* C8H8Ag2N6O7S [Cc]: r²SCAN+rVV10 hole density of states mass 18 m_e, effective density of valence states at 300 K 1.9e+21 per cm³, distance to the next valence band 0.00 eV
* CuPdCl6 [C2/m]: r²SCAN+rVV10 hole density of states mass 4.6 m_e, effective density of valence states at 300 K 2.5e+20 per cm³, distance to the next valence band of its spin 0.45 eV
* C8H6O6Pb [P-1]: r²SCAN+rVV10 hole density of states mass 10 m_e, effective density of valence states at 300 K 8.1e+20 per cm³, distance to the next valence band 0.27 eV
* C10H18CaCl2N2O4 [P21/c]: r²SCAN+rVV10 hole density of states mass 12 m_e, effective density of valence states at 300 K 1.1e+21 per cm³, distance to the next valence band 0.00 eV